Simulation summary

Task: estimate the r2SCAN result for monoclinic CuAlSeS in Cc.
Answer: occupied S 3p band centre relative to the VBM -4.44 eV

Q: What does r2SCAN+U give for orthorhombic CsNpBr₄ in Cmcm?
A: The occupied Br 4p band centre relative to the VBM is -2.28 eV.

Task: estimate the r2SCAN+rVV10 result for Ba2CaIn2P4 in C2/m.
Answer: occupied P 3p band centre relative to the VBM -2.08 eV

Q: What does r2SCAN give for GeV4S8 in I-4m2?
A: The occupied S 3p band centre relative to the VBM is -3.53 eV.